Simulation summary

compound; space group; method; orbital-resolved DOS at E_F for Ba 5d (eV⁻¹ per Ba atom); orbital-resolved DOS at E_F for Au 5d (eV⁻¹ per Au atom); orbital-resolved DOS at E_F for Sn 5s (eV⁻¹ per Sn atom); orbital-resolved DOS at E_F for Sn 5p (eV⁻¹ per Sn atom)
BaAu6Sn2; P4/mmm, #123; DFT-r2SCAN; 0.31; 0.071; 0.074; 0.33